At the r2SCAN+U and HSE06 level, Bi6CoO8(SO4)2 (C2) shows a maximum longitudinal piezoelectric coefficient e_33* of 1.35 C/m², a longitudinal piezoelectric d constant maximised over direction of 15.6 pC/N, a maximum shear piezoelectric response d_shear of 20.5 pC/N, an unsigned hydrostatic piezo coefficient d_h of 14.7 pC/N, a longitudinal g_max of 72.9 mV m/N and a (k_t²)_max of 9.7 %. At the r2SCAN level, CaAg2 (Imma) shows a superconducting transition temperature for μ* = 0.10 of 0.00 K and a superconducting transition temperature for μ* = 0.16 of 0.00 K. According to r2SCAN+rVV10, C4H3BrO4 (P-1) has a closest H–O contact distance of 1.00 Å, a closest C–H contact distance of 1.08 Å, a closest C–O contact distance of 1.23 Å, a distance between nearest carbon atoms of 1.34 Å and a closest C–Br contact distance of 1.87 Å. At the PBEsol+D3 level, Bi2Se3 (R-3c) shows a computed smallest valence-to-conduction band gap at the same k-point of 1.046 eV. In the lab, Bi2Se3 (tetradymite, R-3m) shows a band gap of 0.27 eV (298 K). At the r2SCAN with HSE06 band edges level, interstitial S in CuNiSbS3 (P212121) (in the growth that favours it most) (remark: further charges may be stable) shows an energy of formation for net charge 0 with the electron chemical potential at the VBM of 2.10 eV, an energy of formation for net charge -1 with the electron chemical potential at the VBM of 3.88 eV and an energy of formation for net charge -2 with the electron chemical potential at the VBM of 4.93 eV. According to r2SCAN+rVV10, CsRb2CuO2 (I4/mmm) has a convex hull distance ΔE_hull of 35 meV atom⁻¹, a cohesive energy of 3.19 eV atom⁻¹ and a density of 4.47 g/cm³. At the r2SCAN+U level, FeAuO4 (I41md) (T = 600 K) shows a cubic anharmonic force as a percentage of the harmonic force at classical thermal displacements of 19, a four-phonon percentage of the total scattering rate of heat-carrying phonons of 19 and an off-diagonal contribution to lattice thermal conductivity in percent of 8. At the PBEsol level, Al2PSb (Pmc21) (+1% (001) biaxial strain) shows a frequency of the lowest Γ-point optical mode (negative values denote imaginary frequencies) of 50.99 cm⁻¹, a direction-averaged lattice contribution to the thermal conductivity at 300 K of 23.84 W/(m·K) and a mean phonon thermal conductivity κ_ph at 300 K, excluding phonon-isotope scattering of 24.15 W/(m·K). At the r2SCAN level, SrAg3Au9 (C2/m) shows an unscreened Drude plasma energy of 5.19 eV, a smallest eigenvalue of the unscreened plasma frequency tensor of 4.89 eV, a quasi-static Q_LSPR (−ε_1/ε_2) at 633 nm of 1.4, a percentage of solar radiation absorbed by an opaque slab of 28 %, a visible light transmission (VLT) through a 10 nm film of 43 % and a hyperbolic bandwidth of 0.00 eV. According to r2SCAN+rVV10 shifted to the HSE06 gap, Tl3PmSb2S6 (C2/m) has a n_∞ of 3.42, a clamped-ion dielectric permittivity ε(∞) of 11.7, a refractive index at 589 nm of 4.32, a long-wavelength refractive-index anisotropy of 0.042, a birefringence at 589 nm of 0.127 and a direct optical absorption onset E_onset at 1 μm⁻¹ of 1.61 eV. According to PBEsol, Ti2V2C3 (C2/m) has a volume of 11 Å^3/atom. At the r2SCAN+U level, Ga4V2O9 (P-3c1) shows a net spin moment of 0.0 μB/atom. According to r2SCAN, La2Zn5Pb (Cmcm) has a mean interband ε″ (800–2500 nm) of 36. At the PBEsol+DMFT at 600 K with a fixed double counting level, Ti5Co2AgC5 (Pmma) (double counting: fixed, bands: pbesol, kelvin: 600) shows a minimum of the magnetic-ion character at the VBM and at the CBM (DMFT, 0 if gapless or if the gap is set by a wide band) of 0.00 %. At the HSE06 level, Cu_In in InGaZnO glass (atomic ratio In:Ga:Zn:O = 14.3:14.3:14.3:57.1) (site-averaged) (remark: this method missed its lab check; a learned potential made the glass) shows a vertical CTL (0 → -1) vs. VBM of 2.30 eV, an E_C − E_t, vertical transition 0 → -1 of 0.39 eV, a vertical CTL (-1 → 0) vs. VBM of 0.23 eV, an E_C − E_t, vertical transition -1 → 0 of 2.49 eV, a vertical CTL (-2 → -1) vs. VBM of 2.03 eV and an E_C − E_t, vertical transition -2 → -1 of 0.66 eV. According to HSE06, BaY4Te6 (Cmcm) has a bandgap calculated with spin–orbit coupling (SOC) of 0.00 eV. According to r2SCAN + SOC, n-type carriers in Ag3ZrF7 (Cm) has an absolute Seebeck coefficient S(T = 900 K) at doping level N = 1e+18 cm⁻³ of -592 μV/K, an absolute Seebeck coefficient S(T = 900 K) at doping level N = 1e+19 cm⁻³ of -395 μV/K, an absolute Seebeck coefficient S(T = 900 K) at doping level N = 1e+20 cm⁻³ of -205 μV/K and an absolute Seebeck coefficient S(T = 900 K) at doping level N = 1e+21 cm⁻³ of -65 μV/K. According to r2SCAN, Ba3NpO6 (C2/m) has a net spin moment of 0.0 μB/atom. At the PBEsol level, Rb2YSbTe4 (P2/m) shows a low-frequency dielectric constant of 22. According to r2SCAN, Ra2Ba4Au3Sb3 (P-3m1) has an electronic part of the relative permittivity at the r²SCAN level of 14.76. According to r2SCAN, Sr3LuIrO6 (R-3c) has a convex hull distance ΔE_hull of 0.0 meV atom⁻¹, a cohesive energy of 5.85 eV atom⁻¹, a density of 7.77 g/cm³ and a formation energy per atom including spin-orbit coupling of -2.770 eV atom⁻¹. According to r2SCAN+rVV10, Fr2PtCl6 (Fm-3m) has a convex hull distance ΔE_hull of 0.0 meV atom⁻¹, a density of 5.17 g/cm³ and a formation energy per atom including spin-orbit coupling of -1.562 eV atom⁻¹. According to HSE06, Cu3Zn2Al (Cmmm) (cell parameters taken from Au3Zn2Al) has a frequency of the lowest Γ-point optical mode (negative values denote imaginary frequencies) of 23.61 cm⁻¹. At the r2SCAN+rVV10 shifted to the HSE06 gap level, LaNpCl6 (P-6) shows a direct optical absorption onset E_onset at 1 μm⁻¹ of 3.92 eV, a computed onset–gap separation (E_onset − E_gap) of 0.02 eV, a direct optical absorption onset E_onset at 10 μm⁻¹ of 6.38 eV, an absorption coefficient at 589 nm from direct transitions of 0.00 per μm and a limiting efficiency of a 0.5-micrometre-thick solar cell based on the direct absorption spectrum of 0.0 %. At the r2SCAN+U level, ZrVO4 (I41/a) shows an electron band mass of 2.00 m_0. At the r2SCAN level, NaUP3O11(100) surface (P21/c) (outermost layer 2 O, subsurface O, from the bulk band edges) shows a VBM depth below vacuum of 7.6 eV. At the r2SCAN level, antiperovskite Ti3AlC shows a g(E_F) of 0.53 per eV per atom. At the r2SCAN level, AgCrF7 (Pnma) shows a density of 3.71 g/cm³. According to r2SCAN, NdEuCuS3 (Pnma) has a stiffness matrix element C44 of 46.5 GPa, a stiffness matrix element C55 of 47.3 GPa and a stiffness matrix element C66 of 35.2 GPa. According to Boltzmann equation in r2SCAN, Gd2HfO5 (Cmcm) has a r2SCAN BTE coherent share of κ_lat at 300 K of 3.75 % and a r2SCAN Boltzmann-equation mean phonon linewidth relative to frequency at 300 K of 1.86 %. At the BLYP level, Sr2TiNbO6 (I4/m) (+1% uniaxial strain along [110]) shows a computed energy band gap of 0.0 eV. At the r2SCAN shifted to the HSE06 gap level, Fr2RbLuF6 (Fm-3m) shows a direct optical absorption onset E_onset at 10 μm⁻¹ of 10.01 eV, an absorption coefficient at 589 nm from direct transitions of 0.00 per μm and a limiting efficiency of a 0.5-micrometre-thick solar cell based on the direct absorption spectrum of 0.0 %.